DFT results

P$_2$Se$_6$TlY in P2$_1$
functional: r²SCAN+rVV10 shifted to the HSE06 gap
long-wavelength limit of the optical refractive index n$_∞$: 2.77
ε$_∞$: 7.67
index of refraction n for 589 nm light: 3.07
static electronic birefringence: 0.096
birefringence at a wavelength of 589 nm: 0.100
photon energy at which the direct absorption coefficient reaches 1 μm⁻¹: 2.42 eV

MgCr3(SO4)6 in P1
functional: r²SCAN+U shifted to the HSE06 gap
long-wavelength limit of the optical refractive index n$_∞$: 2.04
ε$_∞$: 4.17
index of refraction n for 589 nm light: 1.55
static electronic birefringence: 0.354
birefringence at a wavelength of 589 nm: 0.264
photon energy at which the direct absorption coefficient reaches 1 μm⁻¹: 1.09 eV

K3Ta3O6(BO3)2 in P-62m
functional: r²SCAN shifted to the HSE06 gap
long-wavelength limit of the optical refractive index n$_∞$: 1.91
ε$_∞$: 3.63
index of refraction n for 589 nm light: 1.95
static electronic birefringence: 0.031
birefringence at a wavelength of 589 nm: 0.038
constringence: 30

Na$_2$S$_4$SrTh in P2/m
functional: r²SCAN+rVV10 shifted to the HSE06 gap
long-wavelength limit of the optical refractive index n$_∞$: 2.17
ε$_∞$: 4.72
index of refraction n for 589 nm light: 2.27
static electronic birefringence: 0.111
birefringence at a wavelength of 589 nm: 0.130
constringence: 16